formula; symmetry; functional; result
Nb₆NiIr; Pm3̄; r²SCAN; "states at the Fermi level per eV per atom of its element (Nb 4d) 0.67; states at the Fermi level per eV per atom of its element (Ni 3d) 1.15; states at the Fermi level per eV per atom of its element (Ir 5d) 0.22"
Y₆IrTe₂; P6̄2m; r²SCAN+rVV10; "states at the Fermi level per eV per atom of its element (Y 4d) 0.97; states at the Fermi level per eV per atom of its element (Ir 5d) 0.40; states at the Fermi level per eV per atom of its element (Te 5s) 0.008; states at the Fermi level per eV per atom of its element (Te 5p) 0.060"
Ta₂W₄Mo; R3̄m; r²SCAN; "states at the Fermi level per eV per atom of its element (Ta 5d) 0.29; states at the Fermi level per eV per atom of its element (W 5d) 0.29; states at the Fermi level per eV per atom of its element (Mo 4d) 0.27"
La₃Mg₂Co; Cmmm; r²SCAN; "states at the Fermi level per eV per atom of its element (La 5d) 1.16; states at the Fermi level per eV per atom of its element (La 4f) 0.12; states at the Fermi level per eV per atom of its element (Co 3d) 0.48"
Ti₈MoSb₂; Immm; r²SCAN; "states at the Fermi level per eV per atom of its element (Ti 3d) 0.75; states at the Fermi level per eV per atom of its element (Mo 4d) 0.26; states at the Fermi level per eV per atom of its element (Sb 5s) 0.008; states at the Fermi level per eV per atom of its element (Sb 5p) 0.058"
La₂AgZn; Pmm2; r²SCAN; "states at the Fermi level per eV per atom of its element (La 5d) 0.94; states at the Fermi level per eV per atom of its element (La 4f) 0.12; states at the Fermi level per eV per atom of its element (Ag 4d) 0.062; states at the Fermi level per eV per atom of its element (Zn 3d) 0.012"
PdAg₂; I4/mmm; r²SCAN; "states at the Fermi level per eV per atom of its element (Pd 4d) 0.44; states at the Fermi level per eV per atom of its element (Ag 4d) 0.052"
Ta₂Nb₅Ga; I4/mmm; r²SCAN; "states at the Fermi level per eV per atom of its element (Ta 5d) 0.97; states at the Fermi level per eV per atom of its element (Nb 4d) 1.19; states at the Fermi level per eV per atom of its element (Ga 4s) 0.094; states at the Fermi level per eV per atom of its element (Ga 4p) 0.39"
HoCuGe; P63/mmc; r²SCAN; "states at the Fermi level per eV per atom of its element (Ho 5d) 0.52; states at the Fermi level per eV per atom of its element (Cu 3d) 0.070; states at the Fermi level per eV per atom of its element (Ge 4s) 0.005; states at the Fermi level per eV per atom of its element (Ge 4p) 0.12"
Co₄Ni₂Rh₃; C2/m; r²SCAN; "states at the Fermi level per eV per atom of its element (Co 3d) 0.93; states at the Fermi level per eV per atom of its element (Ni 3d) 0.81; states at the Fermi level per eV per atom of its element (Rh 4d) 0.85"
ordered ScIn₀.₅Al₀.₅; I4/mmm; r²SCAN; "states at the Fermi level per eV per atom of its element (Sc 3d) 0.78; states at the Fermi level per eV per atom of its element (In 5s) 0.007; states at the Fermi level per eV per atom of its element (In 5p) 0.20; states at the Fermi level per eV per atom of its element (Al 3p) 0.18"
Ca₃PdZn₃; C2/m; r²SCAN; "states at the Fermi level per eV per atom of its element (Ca 3d) 0.55; states at the Fermi level per eV per atom of its element (Pd 4d) 0.11; states at the Fermi level per eV per atom of its element (Zn 3d) 0.006"
MgAu₈Ga₂; P1̄; r²SCAN; "states at the Fermi level per eV per atom of its element (Au 5d) 0.063; states at the Fermi level per eV per atom of its element (Ga 4s) 0.095; states at the Fermi level per eV per atom of its element (Ga 4p) 0.31"
YHfRu2; P4/mmm; r²SCAN; "states at the Fermi level per eV per atom of its element (Y 4d) 0.28; states at the Fermi level per eV per atom of its element (Hf 5d) 0.27; states at the Fermi level per eV per atom of its element (Ru 4d) 0.30"
Tl2BaIrO6; Pmn21; r²SCAN; "states at the Fermi level per eV per atom of its element (Tl 6s) 0.064; states at the Fermi level per eV per atom of its element (Tl 6p) 0.060; states at the Fermi level per eV per atom of its element (Ba 5d) 0.029; states at the Fermi level per eV per atom of its element (Ir 5d) 0.92; states at the Fermi level per eV per atom of its element (O 2p) 0.12"
Ag₃Te₂Cl₂; C2/m; r²SCAN+rVV10; "states at the Fermi level per eV per atom of its element (Ag 4d) 0.15; states at the Fermi level per eV per atom of its element (Te 5s) 0.005; states at the Fermi level per eV per atom of its element (Te 5p) 0.61; states at the Fermi level per eV per atom of its element (Cl 3p) 0.16"
MgRuIn; Cmcm; r²SCAN; "states at the Fermi level per eV per atom of its element (Ru 4d) 0.87; states at the Fermi level per eV per atom of its element (In 5s) 0.054; states at the Fermi level per eV per atom of its element (In 5p) 0.24"
Y₅BiTe₄; I4/mmm; r²SCAN+rVV10; "states at the Fermi level per eV per atom of its element (Y 4d) 0.91; states at the Fermi level per eV per atom of its element (Bi 6s) 0.006; states at the Fermi level per eV per atom of its element (Bi 6p) 0.094; states at the Fermi level per eV per atom of its element (Te 5s) 0.009; states at the Fermi level per eV per atom of its element (Te 5p) 0.083"
SrPd₄Ag; F4̄3m; r²SCAN; "states at the Fermi level per eV per atom of its element (Sr 4d) 0.32; states at the Fermi level per eV per atom of its element (Pd 4d) 0.64; states at the Fermi level per eV per atom of its element (Ag 4d) 0.024"
BaZrZn₄; P6/mmm; r²SCAN; "states at the Fermi level per eV per atom of its element (Ba 5d) 1.04; states at the Fermi level per eV per atom of its element (Zr 4d) 1.13; states at the Fermi level per eV per atom of its element (Zn 3d) 0.011"
Hf₃Mn₂In₃; P6̄2m; r²SCAN; "states at the Fermi level per eV per atom of its element (Hf 5d) 0.64; states at the Fermi level per eV per atom of its element (Mn 3d) 0.70; states at the Fermi level per eV per atom of its element (In 5s) 0.024; states at the Fermi level per eV per atom of its element (In 5p) 0.17"
LaZn₂Ge₂; I4/mmm; r²SCAN; "states at the Fermi level per eV per atom of its element (La 5d) 0.30; states at the Fermi level per eV per atom of its element (La 4f) 0.13; states at the Fermi level per eV per atom of its element (Zn 3d) 0.012; states at the Fermi level per eV per atom of its element (Ge 4s) 0.051; states at the Fermi level per eV per atom of its element (Ge 4p) 0.32"
ZrTa2Ga; Cmcm; r²SCAN; "states at the Fermi level per eV per atom of its element (Zr 4d) 1.15; states at the Fermi level per eV per atom of its element (Ta 5d) 0.79; states at the Fermi level per eV per atom of its element (Ga 4s) 0.019; states at the Fermi level per eV per atom of its element (Ga 4p) 0.30"
Ba₂Pt₄AuSn₃; P4̄m2; r²SCAN; "states at the Fermi level per eV per atom of its element (Ba 5d) 0.47; states at the Fermi level per eV per atom of its element (Pt 5d) 0.30; states at the Fermi level per eV per atom of its element (Au 5d) 0.12; states at the Fermi level per eV per atom of its element (Sn 5s) 0.053; states at the Fermi level per eV per atom of its element (Sn 5p) 0.61"
NiRhCuGe; F-43m; r²SCAN; "states at the Fermi level per eV per atom of its element (Ni 3d) 0.89; states at the Fermi level per eV per atom of its element (Rh 4d) 0.88; states at the Fermi level per eV per atom of its element (Cu 3d) 0.12; states at the Fermi level per eV per atom of its element (Ge 4s) 0.034; states at the Fermi level per eV per atom of its element (Ge 4p) 0.43"
Zr6NS; R32; r²SCAN; "states at the Fermi level per eV per atom of its element (Zr 4d) 0.70; states at the Fermi level per eV per atom of its element (N 2p) 0.053; states at the Fermi level per eV per atom of its element (S 3p) 0.052"
chromium nitride; P6₃/mmc; r²SCAN; "states at the Fermi level per eV per atom of its element (Cr 3d) 0.19; states at the Fermi level per eV per atom of its element (N 2p) 0.035"
NiPtZn₃Sn₂; P6₃/mmc; r²SCAN; "states at the Fermi level per eV per atom of its element (Ni 3d) 0.29; states at the Fermi level per eV per atom of its element (Pt 5d) 0.15; states at the Fermi level per eV per atom of its element (Zn 3d) 0.007; states at the Fermi level per eV per atom of its element (Sn 5s) 0.051; states at the Fermi level per eV per atom of its element (Sn 5p) 0.34"
MgRuPtSn; Pmmm; r²SCAN; "states at the Fermi level per eV per atom of its element (Ru 4d) 0.72; states at the Fermi level per eV per atom of its element (Pt 5d) 0.11; states at the Fermi level per eV per atom of its element (Sn 5s) 0.037; states at the Fermi level per eV per atom of its element (Sn 5p) 0.21"
HfRhPtCu; Pmmm; r²SCAN; "states at the Fermi level per eV per atom of its element (Hf 5d) 0.17; states at the Fermi level per eV per atom of its element (Rh 4d) 0.051; states at the Fermi level per eV per atom of its element (Pt 5d) 0.053; states at the Fermi level per eV per atom of its element (Cu 3d) 0.066"
SrCu₂Sb₂; I4/mmm; r²SCAN; "states at the Fermi level per eV per atom of its element (Sr 4d) 0.30; states at the Fermi level per eV per atom of its element (Cu 3d) 0.096; states at the Fermi level per eV per atom of its element (Sb 5s) 0.054; states at the Fermi level per eV per atom of its element (Sb 5p) 0.47"
Ni₄AuZn₅; P4/mmm; r²SCAN; "states at the Fermi level per eV per atom of its element (Ni 3d) 0.39; states at the Fermi level per eV per atom of its element (Au 5d) 0.099; states at the Fermi level per eV per atom of its element (Zn 3d) 0.008"